Simulation summary

With r2SCAN meta-GGA, we obtain for SnSi2As4 [P-42m] a conventional cell volume of 167.1 Å³ and a number of formula units Z of 1. Calculations on tetragonal Al4GaPt [#123] with optB88-vdW yield a conventional cell volume (Z = 1) of 108.9 Å³. Calculations on monoclinic Ni8PdPt2 [#12] with DFT (PBEsol) yield a conventional cell volume of 258.2 Å³, a number of atoms in the cell of 22 and a volume per atom of 11.74 Å³. With DFT (PBEsol), we obtain for chalcopyrite CuInSe2 [I-42d] a conventional cell volume of 386.1 Å³ and a number of formula units Z of 4. Calculations on monoclinic Mg2PbS2Se [#12] with PBE0+SOC yield a conventional cell volume (Z = 4) of 512.3 Å³. With SevenNet-l3i5+D3(BJ) (machine-learned potential), we obtain for Sr2CuSb [I4/mmm] a conventional cell volume of 232.3 Å³ and a number of atoms in the cell of 8. Calculations on potassium blue bronze (K3Mo10O30) with revPBE yield a conventional cell volume (Z = 2) of 1377 Å³. Calculations on monoclinic CNS2Y4 [#10] with r2SCAN meta-GGA yield a conventional cell volume of 146.5 Å³ and a number of atoms in the cell of 8. Calculations on tetragonal lithium gallate (LiGaO2) [#122] with MACE-MPA-0 (machine-learned potential) yield a conventional cell volume (16 atoms) of 180.6 Å³ and a volume per atom of 11.29 Å³. Calculations on TiCrAlC [P-3m1] with DFT-LDA yield a conventional cell volume (Z = 2) of 95.18 Å³. With DFT (PBEsol), we obtain for Rb3KSe2 [P-4m2] a conventional cell volume of 244.6 Å³, a number of formula units Z of 1 and a volume per atom of 40.77 Å³. With PET-OMat-S (machine-learned potential), we obtain for monoclinic S8SnTiZr2 [#12] a conventional cell volume (Z = 2) of 556.9 Å³.